Formula & Method & Remark & Vibrational entropy S$_{vib}$ at 300 K [k_B per atom] & Zero-point energy per atom [meV atom⁻¹] \\
\hline
amorphous Sb26Ge5Te69 & r2SCAN+rVV10 & a learned potential made the glass & 6.10 & 16.8 \\
amorphous SiO$_{0.396}$N$_{1.07}$ & r2SCAN+rVV10 & a learned potential made the glass & 1.25 & 110 \\
amorphous As$_{46}$Te$_{54}$ & r2SCAN+rVV10 & a learned potential made the glass & 5.57 & 21.3 \\
amorphous In62Ge18Sn13Zn7 oxide & r2SCAN+rVV10 & a learned potential made the glass & 2.59 & 64.9 \\
amorphous 70.8Ta$_2$O$_5$–23HfO$_2$–6.2Sc$_2$O$_3$ (mol%) & r2SCAN+rVV10 & a learned potential made the glass & 2.44 & 71.2 \\
amorphous 71Al$_2$O$_3$–29B$_2$O$_3$ (mol%) & r2SCAN+rVV10 & a learned potential made the glass & 1.48 & 103 \\
amorphous 51.5In$_2$O$_3$–39.4SnO$_2$–9.1WO$_3$ (mol%) & r2SCAN+rVV10 & a learned potential made the glass & 2.61 & 63.7 \\
amorphous 57.1SiO$_2$–14.3Al$_2$O$_3$–28.6TiO$_2$ (mol%) & r2SCAN+rVV10 & a learned potential made the glass & 1.82 & 94.1 \\
amorphous 83.6SiO$_2$–5.8Al$_2$O$_3$–10.6ZnO (mol%) & r2SCAN+rVV10 & a learned potential made the glass; the cells have voids & 1.79 & 100 \\
amorphous Sn44Al30Si14In12 oxide & r2SCAN+rVV10 & a learned potential made the glass & 2.08 & 79.1 \\
amorphous 76.6SiO$_2$–17TiO$_2$–6.4Al$_2$O$_3$ (mol%) & r2SCAN+rVV10 & a learned potential made the glass & 1.78 & 98.5 \\
amorphous Zn80Sn20 oxide & r2SCAN+rVV10 & a learned potential made the glass & 2.74 & 60.1 \\
amorphous C$_{46}$H$_{32}$Si$_{22}$ (2.333 g/cm3) & r2SCAN+rVV10 & a learned potential made the glass & 0.824 & 179 \\
amorphous Hf oxynitride with 39% N & r2SCAN+rVV10 & a learned potential made the glass & 2.49 & 67.6 \\
amorphous 47.6Al$_2$O$_3$–38.7SiO$_2$–13.7Li$_2$O (mol%) & r2SCAN+rVV10 & a learned potential made the glass & 1.67 & 92.9 \\
amorphous Ta61Sr39 oxide & r2SCAN+rVV10 & a learned potential made the glass & 2.74 & 65.4 \\
amorphous 59In$_2$O$_3$–22Ga$_2$O$_3$–19Al$_2$O$_3$ (mol%) & r2SCAN+rVV10 & a learned potential made the glass & 2.44 & 68.1 \\
amorphous Hf47Si31Zr13Mg9 oxide & r2SCAN+rVV10 & a learned potential made the glass & 2.15 & 79.6 \\
amorphous Ge$_{40}$Te$_{36}$Se$_{24}$ & r2SCAN+rVV10 & a learned potential made the glass & 5.27 & 23.2 \\
amorphous La36Ge9Te55 oxide & r2SCAN+rVV10 & a learned potential made the glass & 3.02 & 59.4 \\
amorphous Si$_{68}$N$_{24}$O$_8$ (2.502 g/cm3) & r2SCAN+rVV10 & a learned potential made the glass & 1.89 & 82.5 \\
amorphous W79N21 & DFT-r2SCAN & a learned potential made the glass; some cells are partly ordered & 3.80 & 41.4 \\
amorphous Si$_{0.87}$Al$_{0.13}$O$_{0.908}$N$_{0.685}$ & r2SCAN+rVV10 & a learned potential made the glass & 1.42 & 106 \\
amorphous 47.1Ta$_2$O$_5$–52.9SiO$_2$ (mol%) & r2SCAN+rVV10 & a learned potential made the glass & 2.23 & 82.5 \\
amorphous Al$_{0.68}$Mg$_{0.23}$B$_{0.09}$O$_{1.206}$N$_{0.119}$ & r2SCAN+rVV10 & a learned potential made the glass & 1.64 & 91.7 \\
amorphous Si95Al5 oxynitride with 37% N & r2SCAN+rVV10 & a learned potential made the glass & 1.48 & 107 \\
amorphous 79ZnO–21SiO$_2$ (mol%) & r2SCAN+rVV10 & a learned potential made the glass & 2.55 & 70.4 \\
amorphous 43.9B$_2$O$_3$–40.3SiO$_2$–15.8ZrO$_2$ (mol%) & r2SCAN+rVV10 & a learned potential made the glass & 1.73 & 115 \\
amorphous Al90Mg10 oxynitride with 50% N & r2SCAN+rVV10 & a learned potential made the glass & 1.53 & 91.5 \\
amorphous Co57Cr30B13 & DFT-r2SCAN & a learned potential made the glass & 3.20 & 44.4 \\
amorphous Fe74B20P6 & DFT-r2SCAN & a learned potential made the glass & 2.91 & 50.4 \\
amorphous 60HfO$_2$–28ZrO$_2$–12TiO$_2$ (mol%) & r2SCAN+rVV10 & a learned potential made the glass & 2.33 & 68.8 \\